Task: estimate the HSE06 result for the C_O–Y_Zr pair in baddeleyite (ZrO2).
Answer: metastable (-/2-) double acceptor level above the valence band 3.44 eV, metastable (-/2-) double acceptor level below the conduction band 1.77 eV, metastable (2-/3-) triple acceptor level above the valence band 3.30 eV and metastable (2-/3-) triple acceptor level below the conduction band 1.91 eV

Task: estimate the r2SCAN result for the Sc_Ga–Ga_i pair in wurtzite GaN [#186] (remark: Sc_Ga–Ga_i(+1) has rearranged away from the named sites; the host may rearrange around Sc_Ga–Ga_i(0)).
Answer: metastable (+/0) donor level above the valence band 2.52 eV

Q: What does HSE06 give for the Lu_Hf–Sc_Hf pair in monoclinic HfO2?
A: The metastable (0/-) acceptor level above the valence band is 1.01 eV, the metastable (0/-) acceptor level below the conduction band is 4.68 eV, the metastable (-/2-) double acceptor level above the valence band is 0.89 eV and the metastable (-/2-) double acceptor level below the conduction band is 4.80 eV.